| crystal | space group | method | result |
|---|---|---|---|
| Ni₁₄NbGe | P4/mmm | r2SCAN | distance to the convex hull 56 meV per atom; cohesive energy (E_coh) 4.79 eV atom⁻¹; density of states at the Fermi level 1.08 per eV per atom; bare electronic specific heat coefficient γ 40.6 mJ/(mol K²); D_calc 9.26 g/cm^3 |
| Zn₃AgPt₄La₂ | P-4m2 | r2SCAN | distance to the convex hull 55 meV per atom; cohesive energy (E_coh) 4.59 eV atom⁻¹; density of states at the Fermi level 0.43 per eV per atom; bare electronic specific heat coefficient γ 10.2 mJ/(mol K²); D_calc 11.59 g/cm^3; ΔE_f with SOC -0.779 eV atom⁻¹ |
| AgRuO4 | I-4 | r2SCAN | distance to the convex hull 99 meV per atom; cohesive energy (E_coh) 4.00 eV atom⁻¹; density of states at the Fermi level 0.63 per eV per atom; bare electronic specific heat coefficient γ 8.88 mJ/(mol K²); D_calc 4.64 g/cm^3 |
| Ga₂Ce₂IBr | P3m1 | r²SCAN+rVV10 | distance to the convex hull 3 meV per atom; cohesive energy (E_coh) 4.26 eV atom⁻¹; density of states at the Fermi level 0.09 per eV per atom; bare electronic specific heat coefficient γ 1.32 mJ/(mol K²); D_calc 5.80 g/cm^3 |